| Formula | Space group | Case | Theory | Remark | Result |
|---|---|---|---|---|---|
| Y$_3$PdSi$_3$ | Imm2 | - | r²SCAN | - | DOS(E$_F$) 0.62 per eV per atom |
| RbNaWSe$_4$ | P2$_1$/m | - | r2SCAN+rVV10 | - | EFG V$_{zz}$ (Rb) -1.74 ×10²¹ V/m²; EFG asymmetry parameter η at the Rb site 0.67; Rb quadrupolar coupling constant C$_Q$ (absolute value) 5.62 MHz; max. NQR freq. (Rb) 3.02 MHz; EFG V$_{zz}$ (Na) 0.48 ×10²¹ V/m²; EFG asymmetry parameter η at the Na site 0.71 |
| Ca$_4$PdIn$_3$ | P4/mmm | - | r²SCAN | - | CIELAB lightness 83; a* 4; CIELAB b* 13; chroma (C*$_{ab}$) 13 |
| NaAu$_2$Tl | Cmcm | - | r²SCAN | - | formation enthalpy -0.2 eV atom⁻¹ |
| Lu$_3$O$_4$Br | P4/mmm | constrained to the La$_3$O$_4$Br lattice | DD-r2SCANH | - | calculated electronic band gap 4.4 eV |
| CaPd | Cmcm | - | r²SCAN | - | interband part of Im ε(ω) at a photon energy of 0.5 eV 33; interband part of Im ε(ω) at a photon energy of 0.75 eV 38; interband part of Im ε(ω) at a photon energy of 1 eV 35; interband part of Im ε(ω) at a photon energy of 1.25 eV 28; interband part of Im ε(ω) at a photon energy of 1.5 eV 24; interband part of Im ε(ω) at a photon energy of 2 eV 11 |
| MgO(100) [Fm-3m]/YNiSb(100) [F-43m] stack | - | - | r2SCAN+rVV10 with HSE06 band edges | - | valence band discontinuity ΔE$_v$ (positive if higher in the film) -3.88 eV; conduction band discontinuity ΔE$_c$ (positive if higher in the film) 2.41 eV |
| Al$_2$PAs | P3m1 | - | r²SCAN | - | wavenumber of the lowest-lying optical phonon at the Brillouin zone centre (negative if imaginary) 94.39 cm⁻¹; lattice thermal conductivity (κ$_{xx}$ + κ$_{yy}$ + κ$_{zz}$)/3 at room temperature 61.14 W/mK; κ$_L$ perpendicular to c at room temperature 68.03 W/mK; κ$_{ph}$ ∥ c at room temperature 47.38 W/mK; isotropic average of the lattice thermal conductivity tensor at room temperature in the absence of isotopic disorder 61.14 W/mK |
| LaSO | Cmce | (110) surface plane, 10.7 Å thin film | PBEsol | - | surface energy σ 1.0 J/m^2 |
| Hf$_4$AlC$_2$N | P6$_3$/mmc | - | r²SCAN | - | EFG V$_{zz}$ (Al) -4.81 ×10²¹ V/m²; EFG asymmetry parameter η at the Al site 0.00; Al quadrupolar coupling constant C$_Q$ (absolute value) 17.0 MHz; max. NQR freq. (Al) 5.11 MHz; EFG V$_{zz}$ (C) 0.29 ×10²¹ V/m²; EFG asymmetry parameter η at the C site 0.00 |
| Cu(C$_2$SO$_4$F$_3$)$_2$·4H$_2$O | P-1 | - | r2SCAN+rVV10 | - | conduction-band effective mass 11° off the ac-plane normal 8.7 m_e |
| RbYO2 | R-3m | Y vacancy | r2SCAN with HSE06 band edges | - | full width at half maximum of the emission band at room temperature for electron capture at charge -2 0.59 eV |
| Al$_9$In$_3$N$_2$ | P-3m1 | constrained to the Sc$_9$In$_3$N$_2$ lattice | HISS | - | electronic density of states near the Fermi level (within about 0.4 eV) 0.302 states/eV per atom |
| Yb$_4$As$_2$O | I4/mmm | - | r2SCAN with spin–orbit coupling | The undoped crystal's own electrons and holes change the coefficient by 10 μV/K or more up to 10²¹ per cm³ at 300 K, up to 10²¹ at 600 K and up to 10²¹ at 900 K, and the second set's often at heavier doping and lower temperature too. Those values, of which some even have their sign reversed, hang on the overlap, and on giving electrons and holes the same relaxation time. r2SCAN can close a real gap; The holes are so heavy that they may hop rather than move in bands, which the calculation assumes | relaxation-time-normalized electrical conductivity of the undoped crystal at room temperature 14 ×10¹⁸ per Ω m s; relaxation-time-normalized electrical conductivity of the undoped crystal at 600 K 39 ×10¹⁸ per Ω m s; relaxation-time-normalized electrical conductivity of the undoped crystal at 900 K 68 ×10¹⁸ per Ω m s |
| MnNiZn$_6$ | Fm-3m | - | PBEsol | not the ground state | volume 13 Å³ per atom |
| Pd$_8$Ag$_2$Bi | C2/m | - | r²SCAN | - | Fermi-level DOS projected onto Pd 4d orbitals (per eV per Pd atom) 0.43; Fermi-level DOS projected onto Ag 4d orbitals (per eV per Ag atom) 0.057; Fermi-level DOS projected onto Bi 6s orbitals (per eV per Bi atom) 0.088; Fermi-level DOS projected onto Bi 6p orbitals (per eV per Bi atom) 0.38 |
| WMoTiC$_3$ | P-6 | - | PET-OMat-S (machine-learned potential) | - | wavenumber of the lowest-lying optical phonon at the Brillouin zone centre (negative if imaginary) 175.3 cm⁻¹ |
| LaPdAg | Pmma | - | r²SCAN | - | calculated electronic band gap 0.0 eV |
| CoNiGa2 | Fm-3m | (331) surface | r²SCAN | - | WF 4.8 eV |
| CsLiZnSe2 | I-4m2 | - | MACE-MPA-0+D3(BJ) (machine-learned potential) | - | bulk modulus B 28 GPa |
| Y$_2$B$_3$C$_2$ | Cmmm | - | r²SCAN | - | shortest B–C bond length 1.43 Å; shortest Y–C bond length 2.53 Å |
| NbNi$_2$ | P6$_3$/mmc | -1% (0001) biaxial strain | CHGNet 0.3.0 (machine-learned potential) | - | volume 13 Å³ per atom |
| amorphous silicon-arsenic-selenium (32 at.% Si, 24 at.% As and 44 at.% Se) | - | - | r2SCAN+rVV10 | a learned potential made the glass; its conductivities tend to be high | amorphous limit of thermal conductivity (Cahill–Pohl) at room temperature 0.33 W/mK; Cahill–Pohl κ$_{min}$ in the high-temperature limit 0.34 W/mK; v$_L$ 2.70 km s⁻¹; transverse elastic wave velocity 1.51 km s⁻¹ |
| BaAg$_3$Al$_5$ | Cmcm | (110) surface plane | PBEsol | perhaps lowered by a distortion | surface energy σ 1.0 J/m^2 |